Calculated properties

r²SCAN predicts that yttrium zinc sulfide (Y<sub>6</sub>ZnS<sub>4</sub>) in Cmcm, #63 has a DOS at E<sub>F</sub> of 0.56 per eV per atom.